{"compound": "GaB4P4Sb", "space_group": "Imm2", "method": "vdW-DF3-opt2", "density of states within about 0.2 eV of the Fermi energy [states/eV per atom]": 0.034}